Formula & Symmetry & Method & Remark & Magnetic moment [μB per formula unit] \\
\hline
Cu2O2(SO4) & C2/c & r²SCAN & - & 2.00 \\
La₅Ge₃ & P6₃/mcm & r2SCANh & - & 1.58 \\
PbBiTh4N4 & P4/mmm & r2SCAN+rVV10 & - & 0.00 \\
Lu₄V₃ReO₁₄ & R-3m & r2SCAN+U & - & 6.00 \\
Tl₂HfF₆ & P-62m & HSE06 & - & 0.00 \\
1T-VSe₂ & - & HSEsol & - & 1.10 \\
Sc₃InO₆ & Ibca & r²SCAN & - & 0.00 \\
CoMoN2 & P63/mmc & PBEsol & other calculations of this phase find no net moment & 2.89 \\
Sc2Ru2In & P4/mbm & r²SCAN & - & 0.00 \\
ScC & Immm & r²SCAN & - & 0.00 \\
FeRh36Sn23 & R3 & r²SCAN & the magnetic order is undecided & 4.97 \\
TiRu₂OsAl₂ & P4/mmm & r²SCAN & - & 0.00 \\
CaCoP2O7 & P-1 & r²SCAN & - & 0.00 \\
AuAlO2 & R-3m & r²SCAN & - & 0.00 \\
CrF₃ & R-3c & PBE & in its own antiferromagnetic order & 0.00 \\
MnAc₂O₄ & I4/mmm & r2SCAN+SOC & other calculations of this phase find no net moment & 4.63 \\